MgCd3Se4 (space group P-43m) was studied in GGA-PBEsol, where its unit-cell volume equals 221.5 Å³ and its number of atoms in the cell equals 8.

wurtzite gallium arsenide was studied in PBE+D3, where its unit cell volume equals 95.17 Å³, its number of atoms in the cell equals 4 and its volume per atom equals 23.79 Å³.

ErHgIn2 (space group Cmcm) was studied in r²SCAN+rVV10, where its cell volume equals 370.6 Å³ and its number of formula units Z equals 4.

Within r²SCAN, rutile-type zirconia is found to have a cell volume V (Z = 2) of 77.04 Å³.

Within rSCAN, BaPbTi₂O₆ (space group P4/mmm) is found to have a unit cell volume (10 atoms) of 124.1 Å³.

Within r²SCAN+rVV10, Ti₃N₃IBr₂ (space group Pmmn) is found to have a unit cell volume (Z = 2) of 346.9 Å³ and a volume per atom of 19.27 Å³.

Within r²SCAN+D3(BJ), MoRu6Al5 (space group Immm) is found to have a unit-cell volume of 320.3 Å³ and a number of formula units Z of 2.

Within GGA-PBEsol, Ni3C (space group R-3c) is found to have a unit-cell volume (hexagonal axes, Z = 6) of 228.0 Å³ and a volume per atom of 9.500 Å³.

Within DFT-LDA, MgCu2Te2 (space group P-4m2) is found to have a conventional cell volume (Z = 1) of 112.1 Å³.

Within r²SCAN, Lu₂ZrIn (space group P4/mmm) is found to have a unit cell volume (Z = 1) of 101.6 Å³.

Within r²SCAN, rock-salt scandium nitride (space group Fm3̄m) is found to have a unit cell volume (8 atoms) of 91.01 Å³ and a volume per atom of 11.38 Å³.

InGa (space group Aem2) was studied in r²SCAN, where its volume of the unit cell equals 384.8 Å³ and its number of formula units Z equals 8.